formula; space group; method; result
tetragonal KO2; I4/mmm; PBEsol; volume of the conventional unit cell (6 atoms) 97.98 Å³
TlV4O8; Cm; r²SCAN+U; "unit cell volume 296.4 Å³; number of atoms in the cell 26"
AcNi2Sn2; Fddd; r2SCAN; "cell volume 880.4 Å³; number of formula units Z 8"
Ag3 S4 Sb1; Pmn21; HSE06; "unit cell volume 394.2 Å³; number of atoms in the cell 16; volume per atom 24.64 Å³"